First-principles data

According to r2SCAN with HSE06 band edges, In_Cu in Cu2InAlS4 [I-42m] has an unpaired electron count at charge +2 of 0.00, an unpaired electron count at charge +1 of 1 and an unpaired electron count at charge 0 of 0.00.

According to r2SCAN+rVV10, TiSbS4 [P2/m] has an electron occupation of the 3d subshell per titanium atom of 2.6, a titanium 3d band centre (filled states only, Fermi level at zero) of -3.02 eV, an electron occupation of the 5s subshell per antimony atom of 1.6, an antimony 5s band centre (filled states only, Fermi level at zero) of -9.71 eV, an electron occupation of the 5p subshell per antimony atom of 2.4 and an electron occupation of the 3p subshell per sulfur atom of 4.6.

According to r²SCAN, the InAlP2 (110)–Gd3Si5 interface has an interfacial energy of 0.06 J/m2.

At the r²SCAN level, RhPt5Zn4 [P4/mmm] shows a single-crystal elastic constant C11 of 348 GPa, a single-crystal elastic constant C12 of 111 GPa, a single-crystal elastic constant C13 of 174 GPa, a single-crystal elastic constant C33 of 260 GPa, a single-crystal elastic constant C44 of 91.1 GPa and a single-crystal elastic constant C66 of 62.3 GPa.

According to r²SCAN, Ti6PtSn [Pm-3] has a reflectance at a wavelength of 450 nm of 49 %, a reflectance at a wavelength of 550 nm of 56 %, a reflectance at a wavelength of 633 nm of 66 % and a reflectance at a wavelength of 650 nm of 68 %.

At the r²SCAN level, CsHgAlCl6 [P312] shows a V/N of 32 Å^3/atom.

According to r2SCAN with HSE06 band edges, Ga_i in RbGaCr2O8 [C2/m] has an unpaired electron count at charge +3 of 0.00, an unpaired electron count at charge +2 of 1, an unpaired electron count at charge +1 of 0.00 and an unpaired electron count at charge 0 of 1.

According to r²SCAN, Ce3ThO8 [Pm-3m] has a B/G ratio of 2.41, a longitudinal elastic wave velocity (vl) of 6.16 km/s, a vt of 3.18 km/s, an average speed of sound of 3.57 km/s, a θD of 443 K and a minimum lattice thermal conductivity of 1.2 W/(m·K).